Calculations on In<sub>2</sub>S<sub>3</sub> (#206) with r2SCAN+rVV10 yield a total magnetic moment of 0.00 μB per formula unit.